First-principles data

| formula | space group | case | method | remark | calculated band gap [eV] |
|---|---|---|---|---|---|
| CaLaPd2As2 | P-3m1, no. 164 | +3.6% [11-20] uniaxial strain | HSE06 hybrid DFT | - | 0.00 |
| K2CeSbSe4 | P2/m, no. 10 | - | r2SCAN+rVV10 | - | 0.50 |
| Rb3CeDy3Se8 | R-3m | - | HSE06 hybrid DFT | 4f levels left out | 1.95 |
| PbCrNbO6 | P-31c, no. 163 | - | HSE06 hybrid DFT | - | 1.99 |